Simulation summary

## hydrated lime-II
r2SCAN meta-GGA results
unit cell volume (Z = 4): 189.6 Å³

## rock salt lead(II) telluride (Fm-3m, cubic)
PET-MAD-S 1.6 (machine-learned potential) results
unit cell volume (8 atoms): 280.9 Å³

## MgTeMoO6 (P21212)
r2SCAN+rVV10 results
unit cell volume: 232.5 Å³
number of formula units Z: 2

## aluminium antimonate (I41md, tetragonal)
r2SCAN+rVV10 results
unit cell volume: 243.6 Å³
number of formula units Z: 4

## AgBaSF (P4/nmm)
HSE06 hybrid DFT results
unit cell volume: 169.8 Å³
number of atoms in the cell: 8
volume per atom: 21.23 Å³

## ordered Ta0.5Nb0.5N (P3m1, trigonal)
DFT (PBE) results
unit cell volume (4 atoms): 52.70 Å³
volume per atom: 13.18 Å³

## Tl2PtS2 (Pnma, orthorhombic)
r2SCAN+rVV10 results
unit cell volume (Z = 4): 479.0 Å³

## AgZn2AlSe2S2 (Fmm2)
r2SCAN+D3(BJ) results
unit cell volume: 691.3 Å³
number of formula units Z: 4

## CaPdLiZn (R3m, rhombohedral)
PET-MAD-S 1.6 (machine-learned potential) results
unit cell volume (hexagonal axes, Z = 3): 244.8 Å³

## SiGe5C6 (P31m, trigonal)
PET-OMat-S (machine-learned potential) results
unit cell volume: 147.7 Å³
number of formula units Z: 1
volume per atom: 12.31 Å³

## Hf2NbCo4RhB2 (P4/mbm, tetragonal)
r2SCAN meta-GGA results
unit cell volume: 249.8 Å³
number of formula units Z: 2

## Ag3AuCu2Sn2 (Amm2)
LAK results
unit cell volume (16 atoms): 303.9 Å³
volume per atom: 19.00 Å³

## Rb3K11(Se3)(PO4)4 (P1, triclinic)
r2SCAN meta-GGA results
unit cell volume: 695.2 Å³
number of formula units Z: 1

## Ca2FeRu3Si2P2 (C2)
DFT (PBEsol) results
unit cell volume: 312.2 Å³
number of formula units Z: 2

## Fe5Al4 (I4/mmm, tetragonal)
r2SCAN meta-GGA results
unit cell volume (Z = 2): 232.7 Å³

## tetragonal potassium hexafluoroantimonate(V) (P42/mcm, tetragonal)
r2SCAN+rVV10 results
unit cell volume (Z = 2): 256.6 Å³
volume per atom: 16.04 Å³